formula & space group & theory & result \\
\hline
C38H32Cl4Si2 & P-1 & r²SCAN+rVV10 & electron effective mass m$_e$* at 3° to [1$\bar{1}$0] 1.0 m_0; electron effective mass m$_e$* at 20° to [110] 1.4 m_0; electron effective mass perpendicular to the ab plane 39 m_0 \\
TlYCl6 & R-3 & r²SCAN+rVV10 & effective mass of electrons in the (001) plane 1.6 m_0; m$_e$* along c 1.3 m_0 \\